Within r2SCANh, rock-salt CaS [Fm-3m] is found to have a cell length a of 5.696 Å. Experimentally, CaS (Fm-3m) has a = 5.69 Å (cubic).
CrNbRuSe6 [Pc] was studied in r2SCAN+rVV10, where its formation energy per atom equals -0.70 eV/atom.
Zr2ZnAl [#65] was studied in r2SCAN, where its first-neighbor distance r(Zr–Al) equals 2.95 Å and its first-neighbor distance r(Zr–Zn) equals 2.95 Å.
Within HSE06, Be on B's site next to a vacancy of B in BN [F-43m] (remark: Be_B–v_B can rearrange into a lower defect; another spin is within 0.1 eV) is found to have a total magnetization for charge state q = 0 of 2 μ_B.
Li2AgVSe4 [#82] was studied in r2SCAN, where its hole eff. mass (ab plane) equals 1.1 mₑ and its hole eff. mass (c direction) equals 35 mₑ.
Within r2SCAN+rVV10 shifted to the HSE06 gap, TlThTe2Br [P21/m] is found to have a theoretical excess of the optical onset over the energy gap of 0.43 eV, a photon energy at which the direct absorption coefficient reaches 10 μm⁻¹ of 2.71 eV, a 589 nm absorption coefficient due to k-conserving transitions of 0.20 per μm and a limiting efficiency of a 0.5-micrometre-thick solar cell based on the direct absorption spectrum of 13.4 %.
An Ag dopant on a Hf site in c-Hf3N4 (1 in every 24 substituted) was studied in HSE06 (remark: doubtful: it includes the strain energy of another functional's geometry), where its energy of substitution equals 10.44 eV.
Ta2NiIrPt2Zn2 [#21] ((001) in-plane biaxial strain of +0.8%) was studied in CHGNet 0.3.0 (machine-learned potential) (remark: without LO-TO splitting), where its ω_max(Γ) equals 157 1/cm.
MgGeAs2(001) grown on PbZrO3(001) was studied in r2SCAN+rVV10, where its work of interfacial separation equals 1.10 J m⁻², its shortest distance across the interface equals 1.99 Å and its interfacial dipole shift equals 1.25 eV.
A Bi vacancy defect in Zr2Pt2GaBi [#122] (Δμ at the growth limit of lowest defect ΔHf) was studied in r2SCAN with HSE06 band edges (remark: further charges may be stable), where its E_form at the VBM (q = 0) equals 3.32 eV, its E_form at the VBM (q = -1) equals 4.03 eV, its E_form at the VBM (q = -2) equals 4.92 eV and its E_form at the VBM (q = -3) equals 6.08 eV.
Within r2SCAN, Ti2RuO6 [#141] is found to have a maximum atomic magnetic moment μ_max of 1.08 μ_B, a volume magnetization μ0M of 0.00 T and an absolute spin polarisation at the Fermi level of 0.00 %.
Within r2SCAN, a (211) slab of Ti2TaSi2 [#127] is found to have an E_vac − EF of 4.18 eV.
TlNiP3O9 [R3] was studied in r2SCAN+U, where its Tl 6s PDOS per atom integrated over occupied states equals 2.0, its centre of gravity of the occupied Tl 6s states with respect to the top of the valence band equals -1.70 eV, its Tl 6p PDOS per atom integrated over occupied states equals 0.4, its centre of gravity of the occupied Tl 6p states with respect to the top of the valence band equals -3.53 eV, its Ni 3d PDOS per atom integrated over occupied states equals 8.2 and its centre of gravity of the occupied Ni 3d states with respect to the top of the valence band equals -1.75 eV.
I41/a CaMoO4(001) on Cmcm Gd3NbO7(010) was studied in r2SCAN+rVV10 with HSE06 band edges (remark: 4f levels left out), where its valence band offset of the film with respect to the substrate equals -1.99 eV and its conduction band offset of the film with respect to the substrate equals -1.43 eV.
LaPtGe2 [#63] was studied in r2SCAN, where its superconducting gap Δ equals 0.14 meV, its relative variation of the superconducting energy gap Δ equals 56 %, its superconducting London penetration depth equals 55 nm, its SC coherence length (ξ) equals 650 nm, its Sommerfeld constant γ including the electron-phonon factor (1 + λ) equals 5.0 mJ/(K² mol of formula units) and its DOS at EF summed over both spin channels equals 0.35 per eV per atom.
Within r2SCAN, SrPo(BO3)2 [#148] is found to have an effective mass of electrons of 1.10 mₑ.